Simulation summary

Task: estimate the RPBE result for Rh/Ir(111) at +2% strain, 100 °C, 100 Pa.
Answer: minimum site-exchange energy with the second layer 0.14 eV, O + H barrier height 1.29 eV and OH + H activation energy (Ea) 0.91 eV

Task: estimate the VASP (RPBE) result for Ru(0001)-supported Pt3Ga with an intermediate rhenium layer (strain −1.7%, temperature 250 °C).
Answer: minimum site-exchange energy with the second layer 1.59 eV, E_ads(CO) -0.748 eV, M-CO stretch of top-site CO 450 1/cm and C-O stretch freq. (CO, top site) 2070 1/cm

Task: estimate the DFT code (PBE) result for the silver (111) surface capped with Ag3Au (10000 Pa, 400 °C).
Answer: minimum site-exchange energy with the second layer 0.10 eV, O + H barrier height 0.64 eV, OH + H activation energy (Ea) 0.62 eV and log₁₀(t_clean/s) -0.09